Calculated properties

crystal & space group & system & functional & remark & result \\
\hline
Cd$_{3}$MgTe$_{4}$ & P$\bar{4}$3m & Cd$_\text{i}$ & r2SCAN+rVV10 with HSE06 band edges & further charges may be stable & unpaired electrons (charge +2) 0.00; unpaired electrons (charge +1) 1; unpaired electrons (charge 0) 0.00 \\
perovskite YGaO3 & Pnma & Cr on Ga's site & r2SCAN with HSE06 band edges & Its formation energy is below zero at every Fermi level, so either the crystal takes up this defect in bulk, or a competing phase that would limit it isn't listed & unpaired electrons (charge +3) 0.00; unpaired electrons (charge +2) 1; unpaired electrons (charge +1) 2; unpaired electrons (charge 0) 3; unpaired electrons (charge -1) 4 \\
zinc-blende InP & F-43m & Cu on In's site & r2SCAN+rVV10 with HSE06 band edges & further charges may be stable & unpaired electrons (charge -1) 1; unpaired electrons (charge -2) 0.00 \\
orthorhombic ZnGeN2 & Pna21 & Zn vacancy & r2SCAN with HSE06 band edges & - & unpaired electrons (charge -1) 1; unpaired electrons (charge -2) 0.00 \\
AlCdCuTe$_{3}$ & Cm & Li$_\text{Cd}$ & r2SCAN+rVV10 with HSE06 band edges & - & unpaired electrons (charge 0) 1; unpaired electrons (charge -1) 0.00 \\
half-Heusler CoSbTi & - & O$_\text{Sb}$ & r2SCAN with HSE06 band edges & - & unpaired electrons (charge -1) 0.00; unpaired electrons (charge -2) 1; unpaired electrons (charge -3) 0.00 \\
alpha-La$_{2}$S$_{3}$ & - & O$_\text{S}$, Wyck. 4c, x/a = 0.01, y/b = 0.25, z/c = 0.39 & r2SCAN+rVV10 with HSE06 band edges & - & unpaired electrons (charge +1) 1; unpaired electrons (charge 0) 0.00 \\
As$_{2}$O$_{8}$Zn$_{3}$ & P2$_{1}$/c & H$_\text{i}$ & r2SCAN with HSE06 band edges & further charges may be stable & unpaired electrons (charge +1) 0.00; unpaired electrons (charge 0) 1 \\
alpha-SnS & Pnma & Sn on S's site & r2SCAN+rVV10 with HSE06 band edges & further charges may be stable & unpaired electrons (charge +4) 0.00; unpaired electrons (charge +1) 1; unpaired electrons (charge 0) 0.00; unpaired electrons (charge -1) 1; unpaired electrons (charge -2) 0.00 \\
chromatite (CaCrO$_{4}$) & - & V$_\text{Ca}$ & r2SCAN with HSE06 band edges & - & unpaired electrons (charge +2) 0.00; unpaired electrons (charge +1) 1; unpaired electrons (charge 0) 0.00; unpaired electrons (charge -1) 1; unpaired electrons (charge -2) 0.00 \\
monoclinic Nb$_{2}$O$_{6}$Sr & - & Sr$_\text{i}$ & r2SCAN with HSE06 band edges & further charges may be stable & unpaired electrons (charge +2) 0.00; unpaired electrons (charge +1) 1 \\
K2NiF4-type Ca$_{2}$GeO$_{4}$ & - & V$_\text{Ge}$ & r2SCAN with HSE06 band edges & - & unpaired electrons (charge -4) 0.00 \\
MgHg2Se3 & Imm2 & Ni on Mg's site & r2SCAN+rVV10 with HSE06 band edges & - & unpaired electrons (charge +1) 3; unpaired electrons (charge 0) 2 \\
F$_{2}$OPt & Pca2$_{1}$ & F$_\text{O}$ & r2SCAN+rVV10 with HSE06 band edges & - & unpaired electrons (charge +1) 0.00; unpaired electrons (charge 0) 1 \\
B$_{2}$BaO$_{6}$Zr & R$\bar{3}$ & La$_\text{Ba}$ & r2SCAN with HSE06 band edges & further charges may be stable & unpaired electrons (charge +1) 0.00; unpaired electrons (charge 0) 1 \\
O$_{12}$TeY$_{6}$ & R$\bar{3}$ & C$_\text{O}$, at (0.04, 0.18, 0.89), Wyckoff 18f & r2SCAN with HSE06 band edges & - & unpaired electrons (charge +4) 0.00; unpaired electrons (charge +3) 1; unpaired electrons (charge +2) 0.00; unpaired electrons (charge +1) 1; unpaired electrons (charge 0) 0.00 \\
4H-CSi & P6$_{3}$mc & Mg$_\text{Si}$, Wyckoff position 2a (0, 0, 0) & r2SCAN with HSE06 band edges & further charges may be stable & unpaired electrons (charge -1) 1; unpaired electrons (charge -2) 0.00 \\
zircon O$_{4}$ScV & - & Mo$_\text{V}$ & r2SCAN with HSE06 band edges & further charges may be stable & unpaired electrons (charge +1) 0.00; unpaired electrons (charge 0) 1 \\
CsDyS$_{4}$ & P4/nbm & V$_\text{S}$ & r2SCAN+rVV10 with HSE06 band edges & - & unpaired electrons (charge 0) 0.00; unpaired electrons (charge -1) 1; unpaired electrons (charge -2) 0.00 \\
zinc-blende GaAs & F-43m & Ga vacancy & r2SCAN with HSE06 band edges & - & unpaired electrons (charge -2) 1; unpaired electrons (charge -3) 0.00 \\
Cs$_{2}$F$_{6}$Hf & P$\bar{3}$m1 & Sc$_\text{Hf}$ & r2SCAN with HSE06 band edges & further charges may be stable & unpaired electrons (charge 0) 1; unpaired electrons (charge -1) 0.00 \\
Ca2Ti3O8 & C2/m & Ti on Ca's site & r2SCAN with HSE06 band edges & further charges may be stable & unpaired electrons (charge +3) 1; unpaired electrons (charge +2) 0.00; unpaired electrons (charge +1) 1 \\
GeO$_{6}$Se$_{2}$ & Pa$\bar{3}$ & S$_\text{O}$ & r2SCAN with HSE06 band edges & further charges may be stable & unpaired electrons (charge +4) 0.00; unpaired electrons (charge +2) 0.00; unpaired electrons (charge +1) 1; unpaired electrons (charge 0) 0.00; unpaired electrons (charge -1) 1; unpaired electrons (charge -2) 0.00 \\
BaHfO$_{8}$P$_{2}$ & C2/m & Nb$_\text{Hf}$ & r2SCAN with HSE06 band edges & - & unpaired electrons (charge +1) 0.00; unpaired electrons (charge 0) 1; unpaired electrons (charge -1) 2 \\
MoS$_{4}$W & P$\bar{3}$m1 & N$_\text{S}$, crystallographic site 2d, x/a = 1/3, y/b = 2/3, z/c = 0.94 & r2SCAN+rVV10 with HSE06 band edges & - & unpaired electrons (charge 0) 1; unpaired electrons (charge -1) 0.00 \\
Al$_{2}$Ca$_{3}$O$_{6}$ & I4/mmm & N$_\text{O}$, Wyckoff 4e, x = 0, y = 0, z = 0.3 & r2SCAN with HSE06 band edges & - & unpaired electrons (charge +1) 0.00; unpaired electrons (charge 0) 1; unpaired electrons (charge -1) 0.00 \\
Sr2GaSbO6 & I4/m & N on O's site, site 4e at 0 0 0.25 & r2SCAN with HSE06 band edges & - & unpaired electrons (charge +1) 2; unpaired electrons (charge 0) 1; unpaired electrons (charge -1) 0.00 \\
Ga$_{2}$SeSi & I$\bar{4}$2d & Ni$_\text{Ga}$ & r2SCAN with HSE06 band edges & further charges may be stable & unpaired electrons (charge 0) 1; unpaired electrons (charge -2) 1 \\
Ca$_{5}$MgTe$_{6}$ & C2/m & V$_\text{Te}$, site multiplicity 4, Wyckoff letter i, coordinates 0.26, 0, 0.74 & r2SCAN+rVV10 with HSE06 band edges & further charges may be stable & unpaired electrons (charge +2) 0.00; unpaired electrons (charge +1) 1; unpaired electrons (charge 0) 0.00 \\
F$_{3}$Rh & R$\bar{3}$c & F$_\text{i}$ & r2SCAN with HSE06 band edges & - & unpaired electrons (charge +1) 0.00; unpaired electrons (charge 0) 1; unpaired electrons (charge -1) 0.00 \\
T2-Al$_{2}$C$_{2}$Mg & - & Al$_\text{i}$ & r2SCAN with HSE06 band edges & further charges may be stable & unpaired electrons (charge +3) 0.00; unpaired electrons (charge +2) 1; unpaired electrons (charge +1) 0.00 \\
N$_{12}$OP$_{6}$Zn$_{4}$ & I$\bar{4}$3m & O$_\text{N}$ & r2SCAN with HSE06 band edges & - & unpaired electrons (charge +1) 0.00; unpaired electrons (charge 0) 1; unpaired electrons (charge -1) 0.00 \\